Simulation summary

When Cs2CuI3Br (Immm) is calculated with r2SCAN+rVV10, the site moments (Cu) is 0.20 μB and the site moments (Br) is 0.07 μB.

We ran r²SCAN on Mn2CrGe (F-43m) and found that its site moments (Cr) is 3.34 μB and its site moments (Ge) is -0.11 μB.

When Eu2MgNpO6 (C2/m) is calculated with r2SCAN+U, the site moments (Eu) is 6.36 μB and the site moments (Np) is 1.81 μB.

When Ag₂Cl₈IrRb (P1̄) is calculated with r2SCAN+rVV10, the site moments (Ag) is 0.24 μB and the site moments (Ir) is 0.42 μB.

We ran r2SCAN+U on CrO₉Sb₂Sr₃ (P3̄m1) and found that its site moments (Cr) is 2.65 μB and its site moments (Sb) is 0.03 μB.

We ran r²SCAN on Heusler Ni2MnSn (Fm-3m) and found that its site moments (Ni) is 0.29 μB and its site moments (Mn) is 3.84 μB.

When CsKEu2I6 (Amm2) is calculated with r2SCAN+rVV10, the site moments (Eu) is 6.92 μB.

When InPdTiZr (P4mm) is calculated with r²SCAN, the site moments (Zr) is -0.08 μB and the site moments (Ti) is 0.68 μB.

When Cr₅Se₂Te₆ (C2/m) is calculated with r²SCAN, the site moments (Se) is -0.18 μB.

We ran r²SCAN on CoMn₂Pt₈ (C2/m) and found that its site moments (Co) is 2.30 μB.

When EuInF6 (Fm-3m) is calculated with r²SCAN, the site moments (Eu) is 5.87 μB.

We ran r²SCAN on AlCo₂ (Cmcm) and found that its site moments (Al) is -0.06 μB.